Calculated properties

r2SCAN predicts that NiCo3Hf2Si4 [P-4m2] has a total magnetic moment per atom of 0.00 μB/atom.
r2SCAN gives B2CN2 [R3m] a total magnetic moment per atom of 0.00 μB/atom.
r2SCAN predicts that Cs2NiP2 [Cmcm] has a total magnetic moment per atom of 0.00 μB/atom.
r2SCAN+U predicts that Ni3CdCs4F12 [R-3m] has a total magnetic moment per atom of 0.00 μB/atom.
PBEsol predicts that ZnCuAgBr4 [Pc] has a total magnetic moment per atom of 0.00 μB/atom.
PBEsol predicts that Chevrel-phase Mo6BaS8 has a total magnetic moment per atom of 0.00 μB/atom.
r2SCAN+rVV10 predicts that PbLi2Cl6 [P-31m] has a total magnetic moment per atom of 0.00 μB/atom.
PBE predicts that WFeCsO5 [C2221] has a total magnetic moment per atom of 0.00 μB/atom.
r2SCANh predicts that HgCs2GeO4 [I-4] has a total magnetic moment per atom of 0.00 μB/atom.
r2SCAN+rVV10 predicts that Pd3KBr7 [R3] has a total magnetic moment per atom of 0.00 μB/atom.
r2SCAN gives La3BiN [Pm-3m] a total magnetic moment per atom of 0.00 μB/atom.
r2SCAN predicts that ordered TiNI0.5Br0.5 [Pmm2] has a total magnetic moment per atom of 0.00 μB/atom.
r2SCAN predicts that bismuth(I) chloride [C2/m] has a total magnetic moment per atom of 0.00 μB/atom.
optB86b-vdW predicts that Tl3SbSe3 [R3m] has a total magnetic moment per atom of 0.00 μB/atom.
r2SCAN predicts that Ga4CaNaAs4 [P-3m1] has a total magnetic moment per atom of 0.00 μB/atom.
HSE06+D3 predicts that HgPbS2 [P3m1] has a total magnetic moment per atom of 0.00 μB/atom.
r2SCAN+rVV10 gives Y2POF [P-3m1] a total magnetic moment per atom of 0.00 μB/atom.
r2SCAN gives perovskite-type YRh3B [Pm-3m] (remark: the magnetic order is undecided) a total magnetic moment per atom of 0.11 μB/atom.
r2SCAN gives TiCa2O4 [Fd-3m] a total magnetic moment per atom of 0.00 μB/atom.
r2SCAN predicts that CoWSi [P4122] has a total magnetic moment per atom of 0.31 μB/atom.
r2SCAN gives CdYCsS3 [R3m] a total magnetic moment per atom of 0.00 μB/atom.
PBE predicts that rhenium(IV) oxide [P42/mnm] has a total magnetic moment per atom of 0.00 μB/atom.
r2SCAN gives ScRhP [P-62m] a total magnetic moment per atom of 0.00 μB/atom.
r2SCAN gives La4As3 [I-43d] a total magnetic moment per atom of 0.00 μB/atom.
r2SCAN predicts that BeB2C2 [Pmm2] has a total magnetic moment per atom of 0.00 μB/atom.
r2SCAN predicts that Tl3VO4 [Imm2] has a total magnetic moment per atom of 0.00 μB/atom.
r2SCAN predicts that Al3Er2C4 [P63/mmc] (remark: 4f moments left out; the magnetic order is undecided) has a total magnetic moment per atom of 0.00 μB/atom.
HSE06 gives Ba2AuH3 [P-3m1] a total magnetic moment per atom of 0.00 μB/atom.
r2SCAN gives Tl4(OCN)Cl3 [P4mm] a total magnetic moment per atom of 0.00 μB/atom.
r2SCAN predicts that Pd3Sr3GeP2 [P-62m] has a total magnetic moment per atom of 0.00 μB/atom.
r2SCAN gives anhydrous calcium sulfate [I222] a total magnetic moment per atom of 0.00 μB/atom.
r2SCAN gives dilithium telluride [Pnma] a total magnetic moment per atom of 0.00 μB/atom.